{"compound": "Ag5Au2Cu", "space_group": "Pbam", "method": "r2SCAN meta-GGA", "field gradient Vzz (Cu) [×10²¹ V/m²]": -1.79, "field gradient's asymmetry (Cu)": 0.94, "quadrupole coupling size (Cu) [MHz]": 9.50, "highest NQR line (Cu) [MHz]": 5.41}
{"compound": "HfO4Sr2", "space_group": "P4_2/ncm", "method": "r2SCAN meta-GGA", "field gradient Vzz (Sr) [×10²¹ V/m²]": 4.38, "field gradient's asymmetry (Sr)": 0.99, "quadrupole coupling size (Sr) [MHz]": 32.3, "highest NQR line (Sr) [MHz]": 4.93, "field gradient Vzz (Hf) [×10²¹ V/m²]": 6.22, "field gradient's asymmetry (Hf)": 0.26}
{"compound": "a-Zr0.54Si0.35Hf0.11O2", "method": "r2SCAN+rVV10", "remark": "a learned potential made the glass", "mean Born charge (Hf) [e]": 4.97, "mean Born charge (O) [e]": -2.24, "mean Born charge (Si) [e]": 3.56, "mean Born charge (Zr) [e]": 4.92}
{"compound": "Cs2PtH6", "space_group": "Fm-3m", "system": "holes", "method": "HSE06 + SOC", "highest power factor over relaxation time (300 K) [×10¹⁰ W/(m K² s)]": 12, "highest power factor over relaxation time (600 K) [×10¹⁰ W/(m K² s)]": 17, "highest power factor over relaxation time (900 K) [×10¹⁰ W/(m K² s)]": 18}
{"compound": "BaO5Y2Zn", "space_group": "Pnma", "method": "r2SCAN meta-GGA", "quadrupole coupling size (Zn) [MHz]": 13.5, "highest NQR line (Zn) [MHz]": 4.04}
{"compound": "NaSe2Sm", "space_group": "R-3m", "system": "electron carriers", "method": "r2SCAN + SOC", "Seebeck coefficient at 600 K (doping 1e+18 per cm³) [μV/K]": -614, "Seebeck coefficient at 600 K (doping 1e+19 per cm³) [μV/K]": -416, "Seebeck coefficient at 600 K (doping 1e+20 per cm³) [μV/K]": -225, "Seebeck coefficient at 600 K (doping 1e+21 per cm³) [μV/K]": -78}
{"compound": "AgCa3Rh2", "space_group": "P4/mmm", "method": "r2SCAN meta-GGA", "elastic constant (C11) [GPa]": 94.8, "elastic constant (C12) [GPa]": 39.0, "elastic constant (C13) [GPa]": 46.1, "elastic constant (C33) [GPa]": 80.9, "elastic constant (C44) [GPa]": 31.9, "elastic constant (C66) [GPa]": 25.1}
{"compound": "CsCuPaSe3", "space_group": "Cmcm", "method": "r2SCAN+rVV10", "largest spin moment within a sphere [μB]": 0.97}
{"compound": "GePtZr", "space_group": "Pnma", "system": "p-type conduction", "method": "r2SCAN + SOC", "remark": "The undoped crystal's own electrons and holes change the coefficient by 10 μV/K or more up to 10²⁰ per cm³ at 300 K, up to 10²¹ at 600 K and up to 10²¹ at 900 K, and the second set's often at heavier doping and lower temperature too. Those values, of which some even have their sign reversed, hang on the overlap, and on giving electrons and holes the same relaxation time. HSE06 gives these bands no gap", "highest power factor over relaxation time (300 K) [×10¹⁰ W/(m K² s)]": 12, "highest power factor over relaxation time (600 K) [×10¹⁰ W/(m K² s)]": 17, "highest power factor over relaxation time (900 K) [×10¹⁰ W/(m K² s)]": 12}
{"compound": "CdRh2Zr3", "space_group": "Fmmm", "system": "in the unit cell of Rh2CdIn3", "method": "HSE06 hybrid DFT", "lowest optical phonon at the zone centre (negative if imaginary) [cm⁻¹]": -88.77}
{"compound": "Ag2BaPd4Sr3", "space_group": "C2", "method": "DFT (PBEsol)", "density of states within about 0.4 eV of the Fermi level [states/eV per atom]": 0.390, "shear modulus (Hill average) [GPa]": 22.87, "Young's modulus (Hill average) [GPa]": 60.93, "highest zone-centre vibration of the computed cell [cm⁻¹]": 165.6, "energy of mixing from Sr2Pd2Ag and Ba2Pd2Ag in the Immm structure [meV/atom]": 2.259, "Poisson's ratio (Hill average)": 0.332}
{"compound": "TaMoReSe6", "space_group": "Cm", "system": "sheet, 3 layers", "method": "r2SCAN+D3(BJ)", "cleavage energy [J/m2]": 0.48}
{"compound": "BMo2Ru6", "space_group": "Fm-3m", "method": "r2SCAN meta-GGA", "field gradient Vzz (Mo) [×10²¹ V/m²]": 0.00, "field gradient Vzz (Ru) [×10²¹ V/m²]": -5.50, "field gradient's asymmetry (Ru)": 0.00, "quadrupole coupling size (Ru) [MHz]": 61.1, "highest NQR line (Ru) [MHz]": 18.3, "field gradient Vzz (B) [×10²¹ V/m²]": 0.00}
{"compound": "S2SeTe2Zn5", "space_group": "R3m", "method": "DFT (PBEsol)", "elastic Debye temperature [K]": 268.8}
{"compound": "Ga5IrRh4", "space_group": "P4/mmm", "method": "r2SCAN meta-GGA", "colour CIELAB (L*)": 74, "colour CIELAB (a*)": -2, "colour CIELAB (b*)": -1, "colour CIELAB (C*)": 3}
{"compound": "AuClS2", "space_group": "C222_1", "system": "ε_[100] = +1%, uniaxial", "method": "rev-vdW-DF2", "remark": "doubtful: two programs disagree under rev-vdW-DF2", "hole mass (harmonic mean over directions) [m_e]": 1.512}
{"compound": "HfO2", "space_group": "Pca2_1", "system": "substitutional La impurity at the Hf site next to a substitutional Mg impurity at the Hf site (LaHf–MgHf)", "method": "r2SCAN meta-GGA", "binding energy (positive if they attract) (La_Hf(-1) + Mg_Hf(-2) → La_Hf–Mg_Hf(-3)) [eV]": -0.17}
{"compound": "BiCZr3", "space_group": "Cmmm", "method": "r2SCAN meta-GGA", "plasma frequency [eV]": 3.03, "rms Fermi velocity [×10⁵ m/s]": 3.32, "resistivity times mean free path [×10⁻¹⁶ Ω m²]": 19.5, "lowest plasma frequency [eV]": 2.42, "highest plasma frequency [eV]": 3.94, "resistivity times mean free path along best axis [×10⁻¹⁶ Ω m²]": 11.7}
{"compound": "F3PS4Sn3", "space_group": "R3", "method": "r2SCAN meta-GGA", "largest harvesting figure [GPa]": 2.1}
{"compound": "Cu6Ga5La3", "space_group": "Immm", "method": "r2SCAN meta-GGA", "permittivity at 633 nm (ε1)": -2.6, "permittivity at 633 nm (ε2)": 19}
{"compound": "BBaRh4", "space_group": "P6/mmm", "method": "r2SCAN meta-GGA", "plasma frequency [eV]": 3.20, "rms Fermi velocity [×10⁵ m/s]": 2.72, "resistivity times mean free path [×10⁻¹⁶ Ω m²]": 14.6, "lowest plasma frequency [eV]": 3.08, "highest plasma frequency [eV]": 3.42, "resistivity times mean free path along best axis [×10⁻¹⁶ Ω m²]": 12.5}
{"compound": "CaH4O4P2", "space_group": "C2/c", "method": "r2SCAN+rVV10", "shear modulus [GPa]": 9.2, "Young's modulus [GPa]": 24.2, "Poisson ratio": 0.31, "density [g/cm³]": 2.10, "hydrostatic bulk modulus [GPa]": 19.7, "universal anisotropy index": 1.8, "expt.": "density 2.02 g/cm³ (monoclinic)"}
{"compound": "AlSbTe3", "space_group": "P2_1/m", "method": "r2SCAN+rVV10", "electrons per atom (filled shells, Al 3p)": 1.8, "electrons per atom (filled shells, Sb 5s)": 1.9, "band centre from the valence band top (filled shells, Sb 5s) [eV]": -8.90, "electrons per atom (filled shells, Sb 5p)": 2.7, "electrons per atom (filled shells, Te 5s)": 1.8, "band centre from the valence band top (filled shells, Te 5s) [eV]": -11.20}
{"compound": "GeLi2O5Zn2", "space_group": "Pnma", "system": "spin polarisation off", "method": "r2SCAN meta-GGA", "formation energy [eV/atom]": -1.87}
{"compound": "As4In2MgSn", "space_group": "I-42m", "system": "Er on the In site, under the most favorable growth conditions for the defect", "method": "r2SCAN+rVV10 with HSE06 band edges", "formation energy with Fermi level at valence band top (charge 0) [eV]": 1.59}
{"compound": "CaNiSn2", "space_group": "Cmcm", "method": "r2SCAN meta-GGA", "elastic constant (C11) [GPa]": 131, "elastic constant (C12) [GPa]": 40.5, "elastic constant (C13) [GPa]": 67.4, "elastic constant (C22) [GPa]": 79.9, "elastic constant (C23) [GPa]": 34.4, "elastic constant (C33) [GPa]": 112}
{"compound": "Ga2Te5", "space_group": "I4/m", "system": "+3.38% shear strain between [001] and [100]", "method": "SCAN", "remark": "doubtful", "mean electron effective mass [m_e]": 0.20}
{"compound": "K2Li(SCN)3", "space_group": "Pna21", "method": "r2SCAN meta-GGA", "field gradient Vzz (Li) [×10²¹ V/m²]": 0.155, "field gradient's asymmetry (Li)": 0.29, "quadrupole coupling size (Li) [MHz]": 0.150, "highest NQR line (Li) [MHz]": 0.076}
{"compound": "F2I4Tl2U", "space_group": "C2/m", "method": "r2SCAN+U shifted to the HSE06 gap", "refractive index at 589 nm (at 39° from c)": 2.02, "refractive index at 589 nm (at 39° from a)": 2.14, "refractive index at 589 nm (along b)": 2.17}
{"compound": "PSbSnZn", "space_group": "I2_12_12_1", "system": "temperature: 300 K", "method": "r2SCAN+rVV10", "frequency below which heat is carried in 100 nm grains (50%) [cm-1]": 53, "frequency below which heat is carried in 100 nm grains (90%) [cm-1]": 108}
{"compound": "alpha-MnO4S", "system": "temperature: 600 K", "method": "r2SCAN+U", "median free path (heat carriers) [nm]": 4.5, "median speed (heat carriers) [km/s]": 2.9, "median lifetime (heat carriers) [ps]": 1.4}
{"compound": "C2CrSc", "space_group": "P4/nmm", "method": "HSE06 hybrid DFT", "remark": "without LO-TO splitting", "highest zone-center phonon frequency [cm-1]": 1201}